DFT-r2SCAN run on NbCo4Ga3 (R-3m) finished: closest Co–Ga contact distance = 2.49 Å, closest Nb–Co contact distance = 2.52 Å
r²SCAN+rVV10 run on Na2Y3AgSe6 (C2/m) finished: closest Y–Se contact distance = 2.86 Å, closest Ag–Se contact distance = 2.95 Å, closest Na–Se contact distance = 2.96 Å
r²SCAN+rVV10 run on Fr2Se3 (Cmc21) finished: d_NN(Se–Se) = 2.38 Å, closest Fr–Se contact distance = 3.64 Å
DFT-r2SCAN run on NbNi3Pd2 (Cmmm) finished: closest Nb–Ni contact distance = 2.59 Å, closest Ni–Pd contact distance = 2.59 Å
DFT-r2SCAN run on CrPd6Au2 (P42/mnm) finished: closest Pd–Au contact distance = 2.76 Å, closest Cr–Pd contact distance = 2.77 Å
r²SCAN+U run on MnTiF6 (Fm-3m) finished: closest Ti–F contact distance = 1.87 Å, closest Mn–F contact distance = 2.10 Å
DFT-r2SCAN run on monoclinic copper(II) fluoride finished: closest Cu–F contact distance = 1.90 Å
r²SCAN+rVV10 run on C10H12ClCuNO4 (P-1) finished: closest H–C contact distance = 1.08 Å, closest C–O contact distance = 1.26 Å, closest N–C contact distance = 1.34 Å, closest C–Cl contact distance = 1.81 Å, closest Cu–O contact distance = 1.96 Å
r²SCAN+rVV10 run on C3H10Cd2N2Se2 (Cmc21) finished: closest N–H contact distance = 1.02 Å, closest H–C contact distance = 1.10 Å, closest N–Cd contact distance = 2.34 Å, closest H–Se contact distance = 2.53 Å
DFT-r2SCAN run on Co7Al (Fm-3m) finished: closest Co–Al contact distance = 2.51 Å, d_NN(Co–Co) = 2.51 Å
DFT-r2SCAN run on SrCoGe2 (R-3m) finished: closest Co–Ge contact distance = 2.44 Å, closest Sr–Ge contact distance = 3.16 Å
DFT-r2SCAN run on HoPt2In (P63/mmc) finished: closest Pt–In contact distance = 2.74 Å, closest Ho–Pt contact distance = 2.98 Å
r²SCAN+rVV10 run on C6H12N2O7P2 (P-1) finished: closest H–O contact distance = 1.00 Å, closest H–N contact distance = 1.03 Å, closest C–H contact distance = 1.08 Å, d_NN(C–C) = 1.39 Å, closest P–O contact distance = 1.50 Å
DFT-r2SCAN run on Ag5Au4Al (P-1) finished: closest Au–Al contact distance = 2.72 Å, d_NN(Ag–Ag) = 2.81 Å, closest Ag–Au contact distance = 2.82 Å
DFT-r2SCAN run on Sr2Ir2GaGe (P4mm) finished: closest Ir–Ge contact distance = 2.49 Å, closest Ir–Ga contact distance = 2.53 Å, closest Sr–Ir contact distance = 3.18 Å, closest Sr–Ga contact distance = 3.22 Å
DFT-r2SCAN run on BaMg3Cu (Pm-3m) finished: closest Mg–Cu contact distance = 2.56 Å, closest Ba–Mg contact distance = 3.63 Å